First-principles data

manganese vanadium oxide (MnV4O12) (C2, no. 5) was studied in r2SCAN+U, where its incompressibility equals 57 GPa. Nb3TaC2Sb2 (P3m1, no. 156) was studied in PET-OMat-S (machine-learned potential), where its incompressibility equals 171 GPa. Within r2SCAN, Zr4Pd2In5 intermetallic (P2/m, no. 10) is found to have an incompressibility of 100 GPa. Tl2Ge2S5 (C2/c, no. 15) was studied in r2SCAN+rVV10, where its incompressibility equals 22 GPa. indium sulfide (InS) (C2/m, no. 12) was studied in r2SCAN+rVV10, where its incompressibility equals 36 GPa. Within r2SCAN, strontium magnesium palladium arsenide (Sr2MgPd3As4) (P-4m2, no. 115) is found to have an incompressibility of 83 GPa. Within r2SCAN, yttrium cobalt zinc carbide (Y2CoZnC) (P4/mmm, no. 123) is found to have an incompressibility of 99 GPa. strontium platinum silicide (Sr4Pt3Si) (Pmm2, no. 25) was studied in r2SCAN, where its incompressibility equals 49 GPa. lanthanum scandium vanadium sulfide (La2ScVS6) (P21/c, no. 14) was studied in r2SCAN, where its incompressibility equals 82 GPa. Within r2SCAN, nickel gallium germanide (Ni3Ga2Ge) (P-6m2, no. 187) is found to have an incompressibility of 151 GPa. Nb3SeS3 (P63/m, no. 176) was studied in r2SCAN, where its incompressibility equals 85 GPa. Within r2SCAN, scandium bismuth selenide (Sc4Bi3Se) (R-3m, no. 166) is found to have an incompressibility of 68 GPa.